Calculated properties

* CaPbHf2O6 [P4/mmm]: PBE cell volume V (Z = 1) 140.4 Å³, volume per atom 14.04 Å³
* HfZr$_{3}$S$_{8}$ [P$\bar{4}$2m]: PBE unit-cell volume (12 atoms) 247.4 Å³
* TlSr$_{2}$O$_{3}$Br [P$\bar{6}$m2]: r²SCAN cell volume V 144.7 Å³, number of atoms in the cell 7
* Ti$_{3}$AlC [Pm$\bar{3}$m]: PET-OMAD-S (machine-learned potential) cell volume (Z = 1) 70.97 Å³, volume per atom 14.19 Å³
* RhGa3 [P42/mnm]: MS2 unit cell volume (Z = 4) 273.8 Å³, volume per atom 17.11 Å³
* PtAl3 [Cmcm]: BEEF-vdW unit cell volume (Z = 4) 245.7 Å³
* Al$_{2}$GaN$_{3}$ [P3m1]: PBEsol unit-cell volume (12 atoms) 129.3 Å³
* LiZnN [Pnma]: HSE06 cell volume 117.6 Å³, number of formula units Z 4
* Ba$_{6}$La$_{3}$Cu$_{6}$Ta$_{3}$O$_{25}$ [Cmmm]: r²SCAN volume of the conventional unit cell 1142 Å³, number of atoms in the cell 86
* LuSe$_{5}$ [Cmcm]: r2SCAN+D3(BJ) unit-cell volume 641.9 Å³, number of formula units Z 4, volume per atom 26.74 Å³
* SiGe$_{7}$ [P3m1]: PBE volume of the unit cell 187.5 Å³, number of formula units Z 1
* HfNb$_{2}$Mo [P4/mmm]: r²SCAN unit cell volume 73.28 Å³, number of atoms in the cell 4
* HfSnSi$_{2}$O$_{8}$ [I$\bar{4}$]: r²SCAN unit cell volume (Z = 2) 232.7 Å³, volume per atom 9.695 Å³
* Ta$_{2}$W$_{2}$Ag [I4/mmm]: r²SCAN cell volume V (10 atoms) 170.6 Å³, volume per atom 17.06 Å³
* Ti5Tl3 [Cmmm]: PET-OMat-S (machine-learned potential) unit cell volume (16 atoms) 309.0 Å³
* ReRhO2Cl4 [C2/m, #12]: PBE unit cell volume (16 atoms) 375.5 Å³
* indium(II) sulfide (InS) [R3m]: HSE06+D3 volume of the conventional unit cell (hexagonal axes, 12 atoms) 304.4 Å³
* Sc$_{2}$AlGaSb$_{4}$ [P4/mmm]: PET-MAD-S 1.6 (machine-learned potential) unit-cell volume 200.9 Å³, number of formula units Z 1, volume per atom 25.12 Å³
* ilmenite-type CuVO$_{3}$ [R$\bar{3}$]: r2SCAN+rVV10 unit-cell volume (hexagonal axes) 292.5 Å³, number of formula units Z 6
* LaLuAl$_{2}$O$_{6}$ [I$\bar{4}$2m]: SevenNet-l3i5 (machine-learned potential) unit cell volume 211.5 Å³, number of formula units Z 2, volume per atom 10.58 Å³
* Tl$_{2}$AgScCl$_{6}$ [C2/m]: r2SCAN+rVV10 unit-cell volume (20 atoms) 523.4 Å³
* MgBe$_{2}$Cl$_{6}$ [P2$_{1}$/c]: r2SCAN+rVV10 unit cell volume 372.6 Å³, number of atoms in the cell 18, volume per atom 20.70 Å³
* AgCo$_{4}$Ni$_{3}$ [P3m1]: PBEsol unit cell volume 90.00 Å³, number of formula units Z 1
* ScInO$_{3}$ [R$\bar{3}$]: r²SCAN volume of the conventional unit cell (hexagonal axes, 30 atoms) 366.3 Å³, volume per atom 12.21 Å³
* KMg$_{4}$AsO$_{3}$ [P$\bar{6}$m2]: PBE cell volume (Z = 1) 163.3 Å³
* Y$_{4}$Pt$_{9}$Al$_{24}$ [P$\bar{1}$]: r²SCAN volume of the unit cell (Z = 1) 626.8 Å³
* Cd$_{2}$Hg$_{3}$Te$_{5}$ [R3m]: optB88-vdW cell volume (hexagonal axes) 1109 Å³, number of formula units Z 3
* AgCu$_{2}$SbO$_{4}$ [C2/c]: r2SCAN+rVV10 unit cell volume (Z = 4) 444.2 Å³
* Ge$_{3}$Sn$_{3}$P$_{6}$N$_{2}$ [P$\bar{6}$]: PBE cell volume V 328.1 Å³, number of formula units Z 1
* TaC [P63/mmc]: rev-vdW-DF2 conventional cell volume 52.18 Å³, number of formula units Z 2
* B$_{4}$NP$_{2}$As [Cm]: N12 cell volume 163.7 Å³, number of formula units Z 2
* V$_{4}$CrCo$_{3}$ [P4/mmm]: PBEsol volume of the unit cell 93.40 Å³, number of formula units Z 1